First-principles data

Calculations on FeSi-type ruthenium monosilicide with r²SCAN yield a slope of Eg(T) at T = 300 K of -0.25 meV/K, a zero-point renormalisation (ZPR) of Eg of -72 meV, a band gap renormalization at 300 K of -120 meV, an Eg(300 K) − Eg(0 K) of -48 meV and a Tr(ε∞)/3 of 34.50.
Calculations on digallium pentatelluride [I4/m] with r²SCAN yield a thermal expansion contribution to the band gap temperature coefficient at 300 K of 0.11 meV/K, a lattice expansion contribution to the zero-point renormalization of the band gap of 8 meV and a ΔEg(300 K) from thermal expansion (incl. zero-point) of 35 meV.
With r²SCAN, we obtain for alpha-silver gallate [R3̄m] a slope of Eg(T) at T = 300 K of -0.30 meV/K, a zero-point renormalisation (ZPR) of Eg of -197 meV, a band gap renormalization at 300 K of -242 meV, an Eg(300 K) − Eg(0 K) of -45 meV and a Tr(ε∞)/3 of 5.60.
Calculations on ordered GaAs₀.₈₇₅P₀.₁₂₅ [F4̄3m] with r²SCAN yield a slope of Eg(T) at T = 300 K of -0.41 meV/K, a zero-point renormalisation (ZPR) of Eg of -71 meV, a band gap renormalization at 300 K of -152 meV, an Eg(300 K) − Eg(0 K) of -81 meV and a Tr(ε∞)/3 of 11.30. Experiment gives GaAs0.875P0.125 (alloy) an electronic permittivity of 10.231 (single crystal, 87 K, infrared optical measurement).
With r²SCAN, we obtain for BaCu2Se2 [Pnma] a constant-volume temperature coefficient of the bandgap at 300 K of 0.01 meV/K, an electron-phonon zero-point renormalization of the band gap (fixed lattice) of -35 meV and a phonon-induced band gap shift at 300 K (fixed lattice, including zero-point motion) of -26 meV.
Calculations on cadmium(II) telluride with r²SCAN yield a thermal expansion contribution to the band gap temperature coefficient at 300 K of -0.06 meV/K, a lattice expansion contribution to the zero-point renormalization of the band gap of -10 meV and a ΔEg(300 K) from thermal expansion (incl. zero-point) of -21 meV.
Calculations on CuBe₂GaSe₄ [I4̄2m] with r²SCAN yield a thermal expansion contribution to the band gap temperature coefficient at 300 K of -0.01 meV/K, a lattice expansion contribution to the zero-point renormalization of the band gap of 0.00 meV and a ΔEg(300 K) from thermal expansion (incl. zero-point) of -2 meV.
Calculations on ordered GaSb₀.₁₂₅As₀.₈₇₅ [F4̄3m] with r²SCAN yield a slope of Eg(T) at T = 300 K of -0.34 meV/K, a zero-point renormalisation (ZPR) of Eg of -55 meV, a band gap renormalization at 300 K of -124 meV, an Eg(300 K) − Eg(0 K) of -69 meV and a Tr(ε∞)/3 of 12.40.
Calculations on HT-clinoenstatite magnesium metasilicate with r²SCAN yield a constant-volume temperature coefficient of the bandgap at 300 K of -0.72 meV/K, an electron-phonon zero-point renormalization of the band gap (fixed lattice) of -694 meV and a phonon-induced band gap shift at 300 K (fixed lattice, including zero-point motion) of -799 meV.
Calculations on antifluorite dilithium oxide with r²SCAN yield a constant-volume temperature coefficient of the bandgap at 300 K of -0.29 meV/K, an electron-phonon zero-point renormalization of the band gap (fixed lattice) of -577 meV and a phonon-induced band gap shift at 300 K (fixed lattice, including zero-point motion) of -604 meV.
With r²SCAN, we obtain for cubic zinc thioindate a slope of Eg(T) at T = 300 K of -0.64 meV/K, a zero-point renormalisation (ZPR) of Eg of -167 meV, a band gap renormalization at 300 K of -294 meV, an Eg(300 K) − Eg(0 K) of -127 meV and a Tr(ε∞)/3 of 6.50. As measured, ZnIn2S4 (phase not stated) has an electronic permittivity of 6 (in the basal plane, 300 K, uniaxial (non-spinel) modification, infrared).
With r²SCAN, we obtain for CuBSeS [Cc] a thermal expansion contribution to the band gap temperature coefficient at 300 K of 0.07 meV/K, a lattice expansion contribution to the zero-point renormalization of the band gap of 24 meV and a ΔEg(300 K) from thermal expansion (incl. zero-point) of 37 meV.